Computed values

Compound & Space group & System & Theory & Mean Hubbard parameter U from r2SCAN linear-response calculations [eV] & Metal–ligand ⟨V⟩ (LR, r2SCAN) [eV] \\
\hline
KNiCrF$_{6}$ & F$\bar{4}$3m, no. 216 & element: Cr & r²SCAN+U+V & 5.51 & 1.79 \\
Al$_{2}$Cr$_{2}$S$_{5}$ & P1, no. 1 & element: Cr & r²SCAN+U+V & 6.32 & 0.57 \\